Li₂ScRuO₆ (Fm3̄m); LDA; conventional cell volume (Z = 4) 458.1 Å³